DFT results

| formula | space group | system | functional | magnetic moment per atom [μB per atom] |
|---|---|---|---|---|
| Fe$_{2}$Pt$_{8}$Ga | C2/m | - | r2SCAN meta-GGA | 0.8 |
| Mn$_{2}$Rh$_{3}$Ge | P-3m1 | at 6 gigapascals | r2SCAN meta-GGA | 1.5 |